{"formula": "RuTlTeO₆", "sg": "P312, #149", "xc": "PBEsol+DMFT", "Sommerfeld parameter γ [mJ/(mol K²)]": 62.460}